Calculated properties

crystal, symmetry, case, functional, result
Cu2BaTe2, Pnma, calculated at 300 K, r2SCAN+rVV10, phonon frequency below which 50% of the heat is carried 45 cm⁻¹; phonon frequency below which 90% of the heat is carried 100 cm⁻¹
GaSrH5, Pnma, calculated at 300 K, r²SCAN, phonon frequency below which 50% of the heat is carried 55 cm⁻¹
ThPbI6, P-31c, calculated at 300 K, r2SCAN+rVV10, phonon frequency below which 50% of the heat is carried 17 cm⁻¹; phonon frequency below which 90% of the heat is carried 106 cm⁻¹
ZnSO4·H2O, C2/c, calculated at 300 K, r²SCAN, phonon frequency below which 50% of the heat is carried 63 cm⁻¹
C15 V2Ta, Fd-3m, calculated at 300 K, r²SCAN, phonon frequency below which 50% of the heat is carried 72 cm⁻¹; phonon frequency below which 90% of the heat is carried 199 cm⁻¹
La4SiO8, Pnma, calculated at 600 K, r²SCAN, phonon frequency below which 50% of the heat is carried 61 cm⁻¹; phonon frequency below which 90% of the heat is carried 296 cm⁻¹
SnHf3Sr4O12, P-1, calculated at 600 K, r²SCAN, phonon frequency below which 50% of the heat is carried 64 cm⁻¹; phonon frequency below which 90% of the heat is carried 312 cm⁻¹
BiBO3, P21/c, calculated at 300 K, r²SCAN, phonon frequency below which 50% of the heat is carried 43 cm⁻¹; phonon frequency below which 90% of the heat is carried 263 cm⁻¹
Al2Mg2Se4S, P-3m1, calculated at 600 K, r2SCAN+rVV10, phonon frequency below which 50% of the heat is carried 68 cm⁻¹; phonon frequency below which 90% of the heat is carried 130 cm⁻¹
Y4GeTe4, C2/m, at 600 K, r2SCAN+rVV10, phonon frequency below which 50% of the heat is carried 42 cm⁻¹; phonon frequency below which 90% of the heat is carried 104 cm⁻¹
ScLiO2, I41/amd, calculated at 300 K, r²SCAN, phonon frequency below which 50% of the heat is carried 88 cm⁻¹; phonon frequency below which 90% of the heat is carried 375 cm⁻¹
Fe3Ti2Sb2, R3m, calculated at 600 K, r²SCAN, phonon frequency below which 50% of the heat is carried 79 cm⁻¹; phonon frequency below which 90% of the heat is carried 189 cm⁻¹
LaRbS2, R-3m, calculated at 600 K, r2SCAN+rVV10, phonon frequency below which 50% of the heat is carried 52 cm⁻¹; phonon frequency below which 90% of the heat is carried 109 cm⁻¹
AlCoMnTa, F-43m, calculated at 300 K, r²SCAN, phonon frequency below which 50% of the heat is carried 77 cm⁻¹; phonon frequency below which 90% of the heat is carried 161 cm⁻¹
LaTa7O19, P-6c2, at 300 K, r²SCAN, phonon frequency below which 50% of the heat is carried 38 cm⁻¹
AgAl5S8, F-43m, at 300 K, r²SCAN, phonon frequency below which 50% of the heat is carried 56 cm⁻¹; phonon frequency below which 90% of the heat is carried 220 cm⁻¹
V2Mg3O8, R-3m, calculated at 600 K, r²SCAN, phonon frequency below which 50% of the heat is carried 95 cm⁻¹; phonon frequency below which 90% of the heat is carried 334 cm⁻¹
NaTbGeO4, Pnma, at 300 K, r²SCAN, phonon frequency below which 50% of the heat is carried 52 cm⁻¹; phonon frequency below which 90% of the heat is carried 130 cm⁻¹
Mn2Ga5, P4/mbm, at 600 K, r²SCAN, phonon frequency below which 50% of the heat is carried 98 cm⁻¹; phonon frequency below which 90% of the heat is carried 172 cm⁻¹
Ga2H3P3O9, P63/m, calculated at 300 K, r²SCAN, phonon frequency below which 50% of the heat is carried 49 cm⁻¹; phonon frequency below which 90% of the heat is carried 132 cm⁻¹
ZrP2S6, P42/m, calculated at 600 K, r²SCAN, phonon frequency below which 50% of the heat is carried 35 cm⁻¹; phonon frequency below which 90% of the heat is carried 104 cm⁻¹
Ni2ZnAgF8, C2/m, calculated at 600 K, r2SCAN+U, phonon frequency below which 50% of the heat is carried 73 cm⁻¹; phonon frequency below which 90% of the heat is carried 211 cm⁻¹
Sn3GeO8, Immm, calculated at 300 K, r²SCAN, phonon frequency below which 50% of the heat is carried 94 cm⁻¹; phonon frequency below which 90% of the heat is carried 225 cm⁻¹
BaSbF5, Pbcm, calculated at 300 K, r²SCAN, phonon frequency below which 50% of the heat is carried 31 cm⁻¹; phonon frequency below which 90% of the heat is carried 286 cm⁻¹